Calculated properties

r2SCAN meta-GGA predicts that MoV2C2 (R-3m, No. 166) has a crystal density of 6.875 g/cm3, an average nearest-neighbor distance ⟨d_NN⟩ of 2.034 Å, an a-axis lattice constant of 2.987 Å, a c-axis lattice parameter of 20.81 Å and an average of the 6 shortest interatomic distances from the Mo site of 2.190 Å. r2SCAN meta-GGA predicts that Ti6SnN3 (P63/mmc, No. 194) has a crystal density of 5.68 g/cm3, an energy above the lowest-energy combination of other phases of 56 meV per atom, an E_coh per atom of 5.89 eV atom⁻¹ and an electronic density of states at the Fermi level N(E_F) of 0.72 per eV per atom. r²SCAN+rVV10 predicts that In2SnTe (I-42d, No. 122) has a crystal density of 5.49 g/cm3, an energy above the lowest-energy combination of other phases of 19 meV per atom and an E_coh per atom of 2.99 eV atom⁻¹. r2SCAN meta-GGA gives NaUO2(BO3) (Pbcm, No. 57) a crystal density of 5.49 g/cm3. As measured, it has a density of 5.5 g/cm³ (orthorhombic, X-ray). r2SCAN meta-GGA predicts that Nb2Ti2MoWCo2 (P4mm, No. 99) (1/1 SL) has a crystal density of 9.397 g/cm3, an average nearest-neighbor distance ⟨d_NN⟩ of 2.675 Å, an a-axis lattice constant of 4.430 Å, a c-axis lattice parameter of 6.117 Å, a mean nearest-neighbour (NN) distance of molybdenum for a coordination number of 14 of 2.883 Å and a mean nearest-neighbour (NN) distance of tungsten for a coordination number of 14 of 2.883 Å. optB86b-vdW gives half-Heusler HfCoSb a crystal density of 10.90 g/cm3 and an energy above the lowest-energy combination of other phases of -252 meV per atom. r²SCAN+rVV10 predicts that amorphous As30Ge26Te44 (remark: a learned potential made the glass) has a volumetric mass density of 5.20 g/cm3. r²SCAN+rVV10 gives rock-salt LaS (Fm-3m) (no spin) a crystal density of 5.63 g/cm3, an E_coh per atom of 6.12 eV atom⁻¹ and an electronic density of states at the Fermi level N(E_F) of 0.574 per eV per atom. Experiment gives LaS (Fm-3m) a cohesive energy of 281 kcal/mol (298 K). Experiment gives LaS (cubic, Fm-3m) a density of 5.75 g/cm³. DFT (PBEsol) predicts that CrGa (I41/amd) (remark: not the ground state) has a crystal density of 7.161 g/cm3, an average nearest-neighbor distance ⟨d_NN⟩ of 2.480 Å, an a-axis lattice constant of 3.536 Å, a c-axis lattice parameter of 18.05 Å and an average of the 2 shortest interatomic distances from the Ga site of 2.496 Å. r2SCAN meta-GGA gives MgAl2SiC3 (Pnma, No. 62) a crystal density of 3.07 g/cm3, an energy above the lowest-energy combination of other phases of 38 meV per atom and an E_coh per atom of 5.38 eV atom⁻¹. r2SCAN meta-GGA gives KPt2As2 (I4/mmm, No. 139) a crystal density of 8.330 g/cm3, an average nearest-neighbor distance ⟨d_NN⟩ of 2.711 Å, an a-axis lattice constant of 4.378 Å, a c-axis lattice parameter of 12.04 Å and an average of the 4 shortest interatomic distances from the Pt site of 2.490 Å. r²SCAN+rVV10 predicts that Sr2AgO3 (Cmcm) has a crystal density of 5.95 g/cm3, an energy above the lowest-energy combination of other phases of 11 meV per atom and an E_coh per atom of 4.74 eV atom⁻¹. r2SCAN meta-GGA gives FeCo5Ga4 (R-3m) a crystal density of 9.01 g/cm3, an energy above the lowest-energy combination of other phases of 13 meV per atom, an E_coh per atom of 4.17 eV atom⁻¹ and an electronic density of states at the Fermi level N(E_F) of 0.29 per eV per atom. r²SCAN+rVV10 gives Ge4TeSe3 (R3m, No. 160) a crystal density of 5.56 g/cm3, an energy above the lowest-energy combination of other phases of 65 meV per atom and an E_coh per atom of 3.49 eV atom⁻¹. r2SCAN meta-GGA gives florenskyite (TiFeP) a crystal density of 5.93 g/cm3, an energy above the lowest-energy combination of other phases of 16 meV per atom, an E_coh per atom of 5.23 eV atom⁻¹ and an electronic density of states at the Fermi level N(E_F) of 0.57 per eV per atom. HSEsol predicts that Ag7NiAl7SiTe16 (P2, No. 3) has a crystal density of 5.41 g/cm3 and an energy above the lowest-energy combination of other phases of 53 meV per atom. r2SCAN meta-GGA gives L12 Fe3Pt (Pm-3m, No. 221) ((110)-plane biaxial strain: +1.2%) a crystal density of 11.51 g/cm3, an average nearest-neighbor distance ⟨d_NN⟩ of 2.576 Å, a minimum first-shell distance around Pt of 2.576 Å, a longest Pt–neighbour distance in the first coordination sphere of 2.680 Å and an out-of-plane strain ε_⊥ for the (110) orientation of -2.725 %. r²SCANh predicts that MnRuIrBe (P4mm) has a crystal density of 12.12 g/cm3 and an energy above the lowest-energy combination of other phases of 71 meV per atom. r²SCAN+rVV10 predicts that BiInS (Pnma, No. 62) has a crystal density of 6.84 g/cm3, an energy above the lowest-energy combination of other phases of -6 meV per atom and an E_coh per atom of 3.23 eV atom⁻¹. r2SCAN meta-GGA gives Ca2SnN2 (P42/mbc, No. 135) a crystal density of 4.41 g/cm3, an energy above the lowest-energy combination of other phases of -20 meV per atom, an E_coh per atom of 4.22 eV atom⁻¹ and an electronic density of states at the Fermi level N(E_F) of 0.05 per eV per atom. r²SCAN+U predicts that BaCuO2 (Cmcm) has a crystal density of 5.86 g/cm3 and an energy above the lowest-energy combination of other phases of -25 meV per atom. r2SCAN meta-GGA predicts that wurtz-stannite Li2CdSiS4 has a crystal density of 2.84 g/cm3, an energy above the lowest-energy combination of other phases of -31 meV per atom and an E_coh per atom of 3.72 eV atom⁻¹. In the lab, it shows a density of 2.88 g/cm³ (orthorhombic, X-ray density). r2SCAN meta-GGA gives Y2InGa2As5 (I4mm, No. 107) a crystal density of 5.985 g/cm3, an average nearest-neighbor distance ⟨d_NN⟩ of 2.679 Å, an a-axis lattice constant of 4.015 Å, a c-axis lattice parameter of 27.77 Å and a mean first-shell distance at the As site of 2.800 Å. r²SCAN+rVV10 gives amorphous Sc37Al36Hf27 oxide (remark: a learned potential made the glass) a mass per unit volume of 5.374 g/cm3, a modulus of elasticity of 139.484 GPa, a mean cation coordination number of 5.561, a mean bond length of 2.015 Å and a ΔE_f of -3.579 eV atom⁻¹.